First-principles data

When O2Si (No. 180) (uniaxial strain ∥ [0001]: +0.8%) is calculated with GLLB-SC (remark: doubtful), the direction-averaged hole mass mh (harmonic mean) is 3.443 m_0.

We ran r2SCAN meta-GGA on Cu2RbS3 (No. 12) and found that its mean atomic volume is 25.5 Å³/atom.